compound & space group & system & functional & surface energy [J/m²] \\
\hline
SnBi$_{2}$Sb$_{2}$ & P$\bar{3}$m1, trigonal & (01$\bar{1}$5) facet & DFT (r2SCAN) & 0.3 \\
Ba$_{4}$Sm$_{2}$Cu$_{5}$TaO$_{14}$ & P4/mbm, tetragonal & (100) facet & DFT (r2SCAN) & 1.2 \\
ZrSnBi & P4/nmm, tetragonal & (100) facet, ZrSnBi termination above ZrSnBi & r2SCAN+rVV10 & 1.3 \\
CaSc3O5 & Cmcm & (132) surface & DFT (r2SCAN) & 1.2 \\
K2GeF6 & P-3m1 & (10-10) surface & DFT (r2SCAN) & 0.3 \\
ordered Hf$_{0.6}$Ti$_{0.4}$N & I4/mmm, tetragonal & (110) facet, 8.8-Å-thick slab & PET-OMAD-S (machine-learned potential) & 1.4 \\
BaO$_{3}$ & P$\bar{4}$2$_{1}$m, tetragonal & (210) facet & DFT (r2SCAN) & 0.8 \\
Y$_{3}$Ni$_{2}$RhSb$_{3}$ & P3m1, trigonal & (11$\bar{2}$0) facet, spin-unpolarized & DFT (r2SCAN) & 1.3 \\
Na$_{5}$Ca$_{2}$Al(PO$_{4}$)$_{4}$ & Cc, monoclinic & (110) facet & DFT (r2SCAN) & 0.7 \\
Y$_{2}$RhSi$_{2}$ & C2/m, monoclinic & (001) facet, Y termination above Si & DFT (r2SCAN) & 1.3 \\
BaP$_{4}$Te$_{2}$ & Pnma, orthorhombic & (101) facet, a half layer of Te termination above Ba & r2SCAN+rVV10 & 0.5 \\
LiLaMg$_{2}$ & P4$_{2}$/mmc, tetragonal & (100) facet & DFT (r2SCAN) & 0.8 \\